DFT results

Y2Rh4ZnGe3 (space group P-4m2) | r²SCAN | plasma frequency ω<sub>p</sub>: 3.95 eV | √⟨v_F²⟩: 4.05 ×10⁵ m/s | resistivity–mean free path product (ρλ): 14.7 ×10⁻¹⁶ Ω m² | lowest plasma frequency ω<sub>p</sub>: 3.07 eV | maximum plasma frequency: 4.32 eV | resistivity–mean free path product along the best axis: 12.0 ×10⁻¹⁶ Ω m²
La<sub>4</sub>RuIr<sub>2</sub> (space group #12) | r²SCAN | plasma frequency ω<sub>p</sub>: 2.76 eV | √⟨v_F²⟩: 3.83 ×10⁵ m/s | resistivity–mean free path product (ρλ): 27.0 ×10⁻¹⁶ Ω m² | lowest plasma frequency ω<sub>p</sub>: 2.41 eV | maximum plasma frequency: 3.19 eV | resistivity–mean free path product along the best axis: 21.0 ×10⁻¹⁶ Ω m²
La<sub>2</sub>NiPdSb<sub>2</sub> (space group #187) | r²SCAN | plasma frequency ω<sub>p</sub>: 1.61 eV | √⟨v_F²⟩: 3.08 ×10⁵ m/s | resistivity–mean free path product (ρλ): 73.0 ×10⁻¹⁶ Ω m² | lowest plasma frequency ω<sub>p</sub>: 0.80 eV | maximum plasma frequency: 1.89 eV | resistivity–mean free path product along the best axis: 55.3 ×10⁻¹⁶ Ω m²
Sc<sub>6</sub>Fe<sub>2</sub>Al (space group #71) | r²SCAN | plasma frequency ω<sub>p</sub>: 1.56 eV | √⟨v_F²⟩: 1.65 ×10⁵ m/s | resistivity–mean free path product (ρλ): 36.5 ×10⁻¹⁶ Ω m² | lowest plasma frequency ω<sub>p</sub>: 1.14 eV | maximum plasma frequency: 1.84 eV | resistivity–mean free path product along the best axis: 26.7 ×10⁻¹⁶ Ω m²
CsAgScTe<sub>3</sub> (space group #11) | r²SCAN+rVV10 | plasma frequency ω<sub>p</sub>: 2.13 eV | √⟨v_F²⟩: 4.68 ×10⁵ m/s | resistivity–mean free path product (ρλ): 52.2 ×10⁻¹⁶ Ω m² | lowest plasma frequency ω<sub>p</sub>: 0.21 eV | maximum plasma frequency: 2.97 eV | resistivity–mean free path product along the best axis: 27.1 ×10⁻¹⁶ Ω m²
SrNiIn4 (space group Cmcm) | r²SCAN | plasma frequency ω<sub>p</sub>: 4.85 eV | √⟨v_F²⟩: 7.57 ×10⁵ m/s | resistivity–mean free path product (ρλ): 16.9 ×10⁻¹⁶ Ω m² | lowest plasma frequency ω<sub>p</sub>: 3.90 eV | maximum plasma frequency: 5.88 eV | resistivity–mean free path product along the best axis: 12.0 ×10⁻¹⁶ Ω m²
La<sub>3</sub>Pt<sub>2</sub>Si<sub>2</sub>N<sub>3</sub> (space group #139) | r²SCAN | plasma frequency ω<sub>p</sub>: 3.33 eV | √⟨v_F²⟩: 4.43 ×10⁵ m/s | resistivity–mean free path product (ρλ): 20.4 ×10⁻¹⁶ Ω m² | lowest plasma frequency ω<sub>p</sub>: 2.77 eV | maximum plasma frequency: 3.58 eV | resistivity–mean free path product along the best axis: 17.9 ×10⁻¹⁶ Ω m²
CaNi<sub>2</sub>Cu (space group #160) | r²SCAN | plasma frequency ω<sub>p</sub>: 4.77 eV | √⟨v_F²⟩: 5.42 ×10⁵ m/s | resistivity–mean free path product (ρλ): 12.8 ×10⁻¹⁶ Ω m² | lowest plasma frequency ω<sub>p</sub>: 3.20 eV | maximum plasma frequency: 5.39 eV | resistivity–mean free path product along the best axis: 9.98 ×10⁻¹⁶ Ω m²
Fe2IrGa (space group P4/mmm) | r²SCAN | plasma frequency ω<sub>p</sub>: 4.88 eV | √⟨v_F²⟩: 5.04 ×10⁵ m/s | resistivity–mean free path product (ρλ): 11.9 ×10⁻¹⁶ Ω m² | lowest plasma frequency ω<sub>p</sub>: 3.80 eV | maximum plasma frequency: 5.34 eV | resistivity–mean free path product along the best axis: 11.1 ×10⁻¹⁶ Ω m²
CaNiRuP<sub>2</sub> (space group #119) | r²SCAN | plasma frequency ω<sub>p</sub>: 2.92 eV | √⟨v_F²⟩: 3.99 ×10⁵ m/s | resistivity–mean free path product (ρλ): 24.0 ×10⁻¹⁶ Ω m² | lowest plasma frequency ω<sub>p</sub>: 2.85 eV | maximum plasma frequency: 3.05 eV | resistivity–mean free path product along the best axis: 24.0 ×10⁻¹⁶ Ω m²
Sr<sub>2</sub>LaY (space group #99) | r²SCAN | plasma frequency ω<sub>p</sub>: 1.60 eV | √⟨v_F²⟩: 2.48 ×10⁵ m/s | resistivity–mean free path product (ρλ): 51.2 ×10⁻¹⁶ Ω m² | lowest plasma frequency ω<sub>p</sub>: 0.70 eV | maximum plasma frequency: 1.89 eV | resistivity–mean free path product along the best axis: 37.1 ×10⁻¹⁶ Ω m²
SrRh4Si4 (space group P42/nmc) | r²SCAN | plasma frequency ω<sub>p</sub>: 3.56 eV | √⟨v_F²⟩: 4.39 ×10⁵ m/s | resistivity–mean free path product (ρλ): 19.1 ×10⁻¹⁶ Ω m² | lowest plasma frequency ω<sub>p</sub>: 3.32 eV | maximum plasma frequency: 3.99 eV | resistivity–mean free path product along the best axis: 15.2 ×10⁻¹⁶ Ω m²
BaNd<sub>2</sub>Mn<sub>2</sub>O<sub>7</sub> (space group #139) | r²SCAN+U | plasma frequency ω<sub>p</sub>: 2.28 eV | √⟨v_F²⟩: 5.73 ×10⁵ m/s | resistivity–mean free path product (ρλ): 56.1 ×10⁻¹⁶ Ω m² | lowest plasma frequency ω<sub>p</sub>: 0.36 eV | maximum plasma frequency: 2.78 eV | resistivity–mean free path product along the best axis: 37.8 ×10⁻¹⁶ Ω m²
La<sub>2</sub>Cu<sub>2</sub>Al (space group #127) | r²SCAN | plasma frequency ω<sub>p</sub>: 3.27 eV | √⟨v_F²⟩: 3.71 ×10⁵ m/s | resistivity–mean free path product (ρλ): 17.9 ×10⁻¹⁶ Ω m² | lowest plasma frequency ω<sub>p</sub>: 3.01 eV | maximum plasma frequency: 3.74 eV | resistivity–mean free path product along the best axis: 13.4 ×10⁻¹⁶ Ω m²
Y<sub>4</sub>CuSn<sub>8</sub> (space group #25) | r²SCAN | plasma frequency ω<sub>p</sub>: 4.00 eV | √⟨v_F²⟩: 6.62 ×10⁵ m/s | resistivity–mean free path product (ρλ): 22.0 ×10⁻¹⁶ Ω m² | lowest plasma frequency ω<sub>p</sub>: 2.10 eV | maximum plasma frequency: 4.97 eV | resistivity–mean free path product along the best axis: 14.5 ×10⁻¹⁶ Ω m²
Hf4FeAl (space group P4/mcc) | r²SCAN | plasma frequency ω<sub>p</sub>: 2.51 eV | √⟨v_F²⟩: 2.64 ×10⁵ m/s | resistivity–mean free path product (ρλ): 23.0 ×10⁻¹⁶ Ω m² | lowest plasma frequency ω<sub>p</sub>: 2.10 eV | maximum plasma frequency: 3.17 eV | resistivity–mean free path product along the best axis: 16.2 ×10⁻¹⁶ Ω m²
ScMgRhGa (space group F-43m) | r²SCAN | plasma frequency ω<sub>p</sub>: 6.05 eV | √⟨v_F²⟩: 7.03 ×10⁵ m/s | resistivity–mean free path product (ρλ): 9.55 ×10⁻¹⁶ Ω m²
VMn<sub>3</sub>Co<sub>4</sub> (space group #139) | r²SCAN | plasma frequency ω<sub>p</sub>: 2.36 eV | √⟨v_F²⟩: 3.53 ×10⁵ m/s | resistivity–mean free path product (ρλ): 34.6 ×10⁻¹⁶ Ω m² | lowest plasma frequency ω<sub>p</sub>: 2.02 eV | maximum plasma frequency: 2.51 eV | resistivity–mean free path product along the best axis: 30.7 ×10⁻¹⁶ Ω m²
Sc<sub>4</sub>MgZn<sub>3</sub> (space group #123) | r²SCAN | plasma frequency ω<sub>p</sub>: 2.98 eV | √⟨v_F²⟩: 2.89 ×10⁵ m/s | resistivity–mean free path product (ρλ): 17.7 ×10⁻¹⁶ Ω m² | lowest plasma frequency ω<sub>p</sub>: 2.48 eV | maximum plasma frequency: 3.21 eV | resistivity–mean free path product along the best axis: 15.3 ×10⁻¹⁶ Ω m²
Ni<sub>2</sub>PtGe<sub>4</sub> (space group #166) | r²SCAN | plasma frequency ω<sub>p</sub>: 6.25 eV | √⟨v_F²⟩: 8.60 ×10⁵ m/s | resistivity–mean free path product (ρλ): 11.1 ×10⁻¹⁶ Ω m² | lowest plasma frequency ω<sub>p</sub>: 4.71 eV | maximum plasma frequency: 6.89 eV | resistivity–mean free path product along the best axis: 9.14 ×10⁻¹⁶ Ω m²
Ca<sub>5</sub>Ge<sub>2</sub>P (space group #55) | r²SCAN | plasma frequency ω<sub>p</sub>: 2.65 eV | √⟨v_F²⟩: 7.41 ×10⁵ m/s | resistivity–mean free path product (ρλ): 52.1 ×10⁻¹⁶ Ω m² | lowest plasma frequency ω<sub>p</sub>: 0.15 eV | maximum plasma frequency: 4.58 eV | resistivity–mean free path product along the best axis: 17.4 ×10⁻¹⁶ Ω m²
TaNi9Sb2 (space group P4/mmm) | r²SCAN | plasma frequency ω<sub>p</sub>: 2.33 eV | √⟨v_F²⟩: 2.55 ×10⁵ m/s | resistivity–mean free path product (ρλ): 26.4 ×10⁻¹⁶ Ω m² | lowest plasma frequency ω<sub>p</sub>: 1.34 eV | maximum plasma frequency: 2.69 eV | resistivity–mean free path product along the best axis: 19.9 ×10⁻¹⁶ Ω m²
Cu<sub>2</sub>ZnGa (space group #225) | r²SCAN | plasma frequency ω<sub>p</sub>: 8.64 eV | √⟨v_F²⟩: 14.4 ×10⁵ m/s | resistivity–mean free path product (ρλ): 9.49 ×10⁻¹⁶ Ω m²
URhSn (space group #189) | r²SCAN | plasma frequency ω<sub>p</sub>: 1.18 eV | √⟨v_F²⟩: 1.17 ×10⁵ m/s | resistivity–mean free path product (ρλ): 45.8 ×10⁻¹⁶ Ω m² | lowest plasma frequency ω<sub>p</sub>: 1.00 eV | maximum plasma frequency: 1.25 eV | resistivity–mean free path product along the best axis: 40.5 ×10⁻¹⁶ Ω m²